{"formula": "La3MoO7", "sg": "Cmcm", "xc": "r2SCAN+U", "distance to the next valence band of its spin [eV]": 0.02}